DFT results

PBEsol predicts that Zr$_2$MoRu$_3$Si$_3$ (zirconium molybdenum ruthenium silicide) in Amm2 has a unit-cell volume of 269.3 Å³ and a number of atoms in the cell of 18.
r2SCAN gives Si$_2$CGe in P3m1 a unit-cell volume of 60.84 Å³ and a number of atoms in the cell of 4.